Q: What does DFT (r2SCAN) give for Zr5RhZn4 (P4/mmm)?
A: The free-carrier plasma frequency is 2.67 eV, the root-mean-square Fermi velocity is 3.33 ×10⁵ m/s, the figure of merit ρ_0λ is 24.6 ×10⁻¹⁶ Ω m², the smallest principal plasma frequency is 1.93 eV, the largest principal value of ω_p is 2.97 eV and the ρ × λ (best axis) is 20.5 ×10⁻¹⁶ Ω m².

Q: What does DFT (r2SCAN) give for CaRhPd2B (P4/mmm)?
A: The free-carrier plasma frequency is 2.69 eV, the root-mean-square Fermi velocity is 5.31 ×10⁵ m/s, the figure of merit ρ_0λ is 44.3 ×10⁻¹⁶ Ω m², the smallest principal plasma frequency is 2.51 eV, the largest principal value of ω_p is 3.02 eV and the ρ × λ (best axis) is 36.2 ×10⁻¹⁶ Ω m².

Task: estimate the DFT (r2SCAN) result for PdAu6Sn intermetallic (P-6m2).
Answer: free-carrier plasma frequency 5.44 eV, root-mean-square Fermi velocity 8.17 ×10⁵ m/s, figure of merit ρ_0λ 14.4 ×10⁻¹⁶ Ω m², smallest principal plasma frequency 5.06 eV, largest principal value of ω_p 6.13 eV and ρ × λ (best axis) 11.5 ×10⁻¹⁶ Ω m²

Task: estimate the DFT (r2SCAN) result for hafnium titanium germanide (HfTi2Ge) (Cmcm).
Answer: free-carrier plasma frequency 3.35 eV, root-mean-square Fermi velocity 3.28 ×10⁵ m/s, figure of merit ρ_0λ 15.8 ×10⁻¹⁶ Ω m², smallest principal plasma frequency 1.93 eV, largest principal value of ω_p 4.05 eV and ρ × λ (best axis) 10.8 ×10⁻¹⁶ Ω m²

Q: What does DFT (r2SCAN) give for La8RuIn2 intermetallic (C2/m)?
A: The free-carrier plasma frequency is 2.22 eV, the root-mean-square Fermi velocity is 2.61 ×10⁵ m/s, the figure of merit ρ_0λ is 27.9 ×10⁻¹⁶ Ω m², the smallest principal plasma frequency is 1.93 eV, the largest principal value of ω_p is 2.58 eV and the ρ × λ (best axis) is 22.0 ×10⁻¹⁶ Ω m².

Q: What does DFT (r2SCAN) give for HfRhCuZn intermetallic (I-4m2)?
A: The free-carrier plasma frequency is 2.50 eV, the root-mean-square Fermi velocity is 3.96 ×10⁵ m/s, the figure of merit ρ_0λ is 35.4 ×10⁻¹⁶ Ω m², the smallest principal plasma frequency is 1.37 eV, the largest principal value of ω_p is 2.90 eV and the ρ × λ (best axis) is 27.5 ×10⁻¹⁶ Ω m².

Q: What does DFT (r2SCAN) give for NbFePt4 (C2/m)?
A: The free-carrier plasma frequency is 4.50 eV, the root-mean-square Fermi velocity is 4.70 ×10⁵ m/s, the figure of merit ρ_0λ is 12.9 ×10⁻¹⁶ Ω m², the smallest principal plasma frequency is 3.90 eV, the largest principal value of ω_p is 5.48 eV and the ρ × λ (best axis) is 9.40 ×10⁻¹⁶ Ω m².

Q: What does DFT (r2SCAN) give for strontium zirconium palladium antimonide (SrZrPd2Sb2) (P-3m1)?
A: The free-carrier plasma frequency is 2.31 eV, the root-mean-square Fermi velocity is 3.14 ×10⁵ m/s, the figure of merit ρ_0λ is 34.4 ×10⁻¹⁶ Ω m², the smallest principal plasma frequency is 1.17 eV, the largest principal value of ω_p is 2.71 eV and the ρ × λ (best axis) is 25.8 ×10⁻¹⁶ Ω m².

Q: What does DFT (r2SCAN) give for La4NiIr2 (C2/m)?
A: The free-carrier plasma frequency is 3.23 eV, the root-mean-square Fermi velocity is 3.72 ×10⁵ m/s, the figure of merit ρ_0λ is 18.4 ×10⁻¹⁶ Ω m², the smallest principal plasma frequency is 2.96 eV, the largest principal value of ω_p is 3.55 eV and the ρ × λ (best axis) is 15.1 ×10⁻¹⁶ Ω m².

Q: What does r²SCAN+rVV10 give for AgOsOCl4 (P-1)?
A: The free-carrier plasma frequency is 2.27 eV, the root-mean-square Fermi velocity is 3.05 ×10⁵ m/s, the figure of merit ρ_0λ is 35.7 ×10⁻¹⁶ Ω m², the smallest principal plasma frequency is 0.38 eV, the largest principal value of ω_p is 3.67 eV and the ρ × λ (best axis) is 15.5 ×10⁻¹⁶ Ω m².

Q: What does DFT (r2SCAN) give for Y3Ir2Pd intermetallic (Cmmm)?
A: The free-carrier plasma frequency is 5.13 eV, the root-mean-square Fermi velocity is 7.45 ×10⁵ m/s, the figure of merit ρ_0λ is 14.3 ×10⁻¹⁶ Ω m², the smallest principal plasma frequency is 3.83 eV, the largest principal value of ω_p is 5.85 eV and the ρ × λ (best axis) is 11.3 ×10⁻¹⁶ Ω m².

Task: estimate the DFT (r2SCAN) result for Hf2ZrFe intermetallic (Cmcm).
Answer: free-carrier plasma frequency 2.59 eV, root-mean-square Fermi velocity 2.30 ×10⁵ m/s, figure of merit ρ_0λ 18.3 ×10⁻¹⁶ Ω m², smallest principal plasma frequency 1.77 eV, largest principal value of ω_p 3.70 eV and ρ × λ (best axis) 10.0 ×10⁻¹⁶ Ω m²